Within PET-OMat-S (machine-learned potential), Sr2PtNiO6 (R-3) is found to have a volume of the conventional unit cell (hexagonal axes) of 380.4 Å³ and a number of atoms in the cell of 30. LiAg2Al (Fm-3m) was studied in DFT-r2SCAN, where its unit cell volume equals 248.3 Å³ and its number of formula units Z equals 4. Na3HF2 (C2/m) was studied in PET-OMat-S (machine-learned potential), where its unit cell volume (24 atoms) equals 317.5 Å³. ScLiSe2 (P-3m1) was studied in DFT-PBEsol, where its conventional cell volume (4 atoms) equals 79.61 Å³. Within DFT-r2SCAN, CdHgZn2O4 (R3m) is found to have a cell volume V (hexagonal axes, 24 atoms) of 338.0 Å³. Al4SnSiSe2 (I-4) was studied in HSE03, where its cell volume equals 401.9 Å³, its number of atoms in the cell equals 16 and its volume per atom equals 25.12 Å³. Within DFT-r2SCAN, Hf2PtNiGe2 (P-4m2) is found to have a unit cell volume (Z = 1) of 107.3 Å³. Hf6NO (R-3) was studied in SevenNet-0 (machine-learned potential), where its volume of the conventional unit cell (hexagonal axes, Z = 3) equals 421.0 Å³ and its volume per atom equals 17.54 Å³. Within DFT-r2SCAN, SrMgZnCuSi2 (C2/m) is found to have a volume of the conventional unit cell of 457.1 Å³, a number of atoms in the cell of 24 and a volume per atom of 19.05 Å³. Within DFT-PBEsol, ordered Hg0.75Cd0.25S (Amm2) is found to have a unit-cell volume of 405.6 Å³ and a number of atoms in the cell of 16. AgNiCu2 (R-3m) was studied in DFT-PBEsol, where its unit cell volume (hexagonal axes, Z = 3) equals 150.6 Å³ and its volume per atom equals 12.55 Å³. TiAuAl2 (P4/mmm) was studied in DFT-r2SCAN, where its cell volume V equals 64.28 Å³ and its number of atoms in the cell equals 4. Within BEEF-vdW, Y3PdAg2In3 (P-62m) is found to have a unit cell volume (9 atoms) of 211.4 Å³. MgS2 (C2/m) was studied in MACE-MPA-0 (machine-learned potential), where its volume of the unit cell equals 123.8 Å³ and its number of atoms in the cell equals 6. barium monosulfide (BaS) (Pm-3m) was studied in DFT-r2SCAN, where its unit cell volume equals 56.40 Å³ and its number of formula units Z equals 1. Within DFT-HSE06, Mg2AuSn (P4/mmm) is found to have a unit-cell volume (Z = 1) of 82.60 Å³. Within DFT-PBE, Sc2AlN3 (C2/m) is found to have a unit cell volume of 252.7 Å³ and a number of formula units Z of 4. CaHf15O31 (P1) was studied in DFT-r2SCAN, where its conventional cell volume (47 atoms) equals 559.8 Å³ and its volume per atom equals 11.91 Å³. Li3CeBi2 (P-3m1) was studied in DFT-r2SCAN, where its cell volume equals 145.2 Å³ and its number of formula units Z equals 1. Within DFT-PBE, thallium(I) hexafluoroantimonate (TlSbF6) (R-3) is found to have a unit-cell volume (hexagonal axes) of 445.0 Å³ and a number of atoms in the cell of 24. Within PET-MAD-S 1.6 (machine-learned potential), MgCd2HgSe4 (Cm) is found to have a unit cell volume (16 atoms) of 454.3 Å³. Ca2RuO4 (Cmce) was studied in PET-OMat-S (machine-learned potential), where its volume of the unit cell (Z = 4) equals 355.0 Å³. Within DFT-HSE06, Na2H2F3(HF2) (Amm2) is found to have a cell volume V of 235.8 Å³ and a number of formula units Z of 2. half-Heusler ScPtSb was studied in PET-OMAD-S (machine-learned potential), where its cell volume V equals 251.4 Å³, its number of atoms in the cell equals 12 and its volume per atom equals 20.95 Å³.